Calculated properties

Rb2AgSb (space group Cmcm) by PBEsol -> cell volume per atom 36.5 Å³ per atom
Sr5CaTe6 (space group C2/m) by r2SCAN+rVV10 -> cell volume per atom 36.2 Å³ per atom